Q: What does r2SCAN meta-GGA give for LaRuBN (P4/nmm)?
A: The resistivity times mean free path along worst axis is 80.2 ×10⁻¹⁶ Ω m².

Q: What does r2SCAN meta-GGA give for IrV2Te6 (C2/m)?
A: The resistivity times mean free path along worst axis is 458 ×10⁻¹⁶ Ω m².

Task: estimate the r2SCAN meta-GGA result for ZrPt6Ga (P4/mmm).
Answer: resistivity times mean free path along worst axis 17.1 ×10⁻¹⁶ Ω m²

Q: What does r2SCAN meta-GGA give for ZrVSi (I4/mmm)?
A: The resistivity times mean free path along worst axis is 30.7 ×10⁻¹⁶ Ω m².

Q: What does r2SCAN+U give for Np2SnF11 (Ibam)?
A: The resistivity times mean free path along worst axis is 955 ×10⁻¹⁶ Ω m² and the spin polarisation of current is 100 %.

Task: estimate the r2SCAN meta-GGA result for ScZnGe2 (I4/mmm).
Answer: resistivity times mean free path along worst axis 18.4 ×10⁻¹⁶ Ω m²

Task: estimate the r2SCAN meta-GGA result for MgTa5C6 (C2/m).
Answer: resistivity times mean free path along worst axis 15.4 ×10⁻¹⁶ Ω m²

Q: What does r2SCAN meta-GGA give for Hf2Co3Ga (P63/mmc)?
A: The resistivity times mean free path along worst axis is 54.7 ×10⁻¹⁶ Ω m².

Q: What does r2SCAN meta-GGA give for TaRuPt2 (I4/mmm)?
A: The resistivity times mean free path along worst axis is 22.0 ×10⁻¹⁶ Ω m² and the spin polarisation of current is -23 %.

Q: What does r2SCAN meta-GGA give for BaSr2CaPt (P4/mmm)?
A: The resistivity times mean free path along worst axis is 32.7 ×10⁻¹⁶ Ω m².

Task: estimate the r2SCAN meta-GGA result for Ca2RhO4 (Pbam).
Answer: resistivity times mean free path along worst axis 475 ×10⁻¹⁶ Ω m² and spin polarisation of current -100 %

Q: What does r2SCAN meta-GGA give for WFeNi2 (I4/mmm)?
A: The resistivity times mean free path along worst axis is 12.7 ×10⁻¹⁶ Ω m² and the spin polarisation of current is -33 %.

Q: What does r2SCAN meta-GGA give for BaCuAl2 (R-3m)?
A: The resistivity times mean free path along worst axis is 26.5 ×10⁻¹⁶ Ω m² and the spin polarisation of current is -8 %.

Q: What does r2SCAN meta-GGA give for IrInGa (Pnma)?
A: The resistivity times mean free path along worst axis is 21.6 ×10⁻¹⁶ Ω m².

Q: What does r2SCAN meta-GGA give for Sc2Hf4C3S3 (C2/c)?
A: The resistivity times mean free path along worst axis is 133 ×10⁻¹⁶ Ω m².

Q: What does r2SCAN meta-GGA give for GdY2Pd3In3 (Amm2)?
A: The resistivity times mean free path along worst axis is 26.4 ×10⁻¹⁶ Ω m² and the spin polarisation of current is 1 %.

Task: estimate the r2SCAN meta-GGA result for Hf2IrGe (P21/m).
Answer: resistivity times mean free path along worst axis 17.6 ×10⁻¹⁶ Ω m²

Task: estimate the r2SCAN meta-GGA result for LaY3 (P63/mmc).
Answer: resistivity times mean free path along worst axis 33.4 ×10⁻¹⁶ Ω m² and spin polarisation of current 1 %

Task: estimate the r2SCAN meta-GGA result for Cu4Au3Al (Immm).
Answer: resistivity times mean free path along worst axis 16.0 ×10⁻¹⁶ Ω m²

Q: What does r2SCAN meta-GGA give for Ta4Ir5Ga (Pmmm)?
A: The resistivity times mean free path along worst axis is 24.4 ×10⁻¹⁶ Ω m².

Q: What does r2SCAN meta-GGA give for NaCd6F12 (R-3)?
A: The resistivity times mean free path along worst axis is 59.3 ×10⁻¹⁶ Ω m².

Task: estimate the r2SCAN meta-GGA result for Ba3Ca2Au4Zn2 (P-3m1).
Answer: resistivity times mean free path along worst axis 33.1 ×10⁻¹⁶ Ω m²

Task: estimate the r2SCAN meta-GGA result for Mg14ZnSb (Amm2).
Answer: resistivity times mean free path along worst axis 20.4 ×10⁻¹⁶ Ω m²

Task: estimate the r2SCAN meta-GGA result for Sc5HfIr6 (Immm).
Answer: resistivity times mean free path along worst axis 39.6 ×10⁻¹⁶ Ω m²